Mg2Pd2Bi [P4/mbm]
functional: r2SCAN
bulk modulus: 86 GPa

EuAlSn [P63/mmc]
functional: r2SCAN
N(E_F) with SOC: 0.33 per eV per atom

ruthenium monohydride [Fm-3m]
functional: HSE06+D3
calculated band gap: 0.00 eV

NiCo2Te6 [P-31m]
functional: r²SCAN+rVV10
NN Co–Te separation: 2.53 angstrom
NN Ni–Te separation: 2.57 angstrom

MnNi9Si2 [P4/mmm]
functional: r2SCAN
average atomic basin volume of manganese from Bader analysis: 9.9 Å^3
average atomic basin volume of nickel from Bader analysis: 10.7 Å^3
average atomic basin volume of silicon from Bader analysis: 10.8 Å^3

Cr0.25Ti0.75B2 [P6/mmm], random alloy
functional: r2SCAN
cell volume per atom: 8.3 Å³/atom

Cu5Mn2(PO4)4(OH)2 [P-1]
functional: r²SCAN+U
paramagnetic Curie–Weiss temperature: -28 K

Pd (111)–LaScO3 (001) (orthorhombic perovskite type) interface
functional: r²SCAN+rVV10
remark: this method failed a lab check: a work of adhesion's change between two substrates
separation work: 1.50 J m⁻²
work of adhesion (lesser of the work of separation and twice the metal surface energy): 1.50 J m⁻²
angle of contact: 102 deg

Pd6AuBi [P4/mmm]
functional: r2SCAN
interband contribution to ε_2 at 0.5 eV: 72
interband contribution to ε_2 at 0.75 eV: 68
interband contribution to ε_2 at 1 eV: 52
interband contribution to ε_2 at 1.25 eV: 39
interband contribution to ε_2 at 1.5 eV: 31
interband contribution to ε_2 at 2 eV: 22

C8H7N3O3S [P-1]
functional: r²SCAN+rVV10
calculated minimum direct band gap: 2.70 eV

RbLiHfSe3 [Cmcm]
functional: r²SCAN+rVV10
E above hull: 0.0 meV/atom
energy of cohesion: 4.43 eV/atom
density: 5.60 g/cm^3
formation energy per atom including spin-orbit coupling: -1.554 eV/atom

Ba2Bi2O5 [P21/c], tin atom occupying a bismuth lattice site (Sn_{Bi}), in the growth environment that most promotes this defect
functional: r²SCAN with HSE06 band edges
formation energy E_f of the defect with charge +1 for a Fermi level at the top of the valence band: -0.39 eV
formation energy E_f of the defect with charge 0 for a Fermi level at the top of the valence band: 1.83 eV
formation energy E_f of the defect with charge -1 for a Fermi level at the top of the valence band: 3.30 eV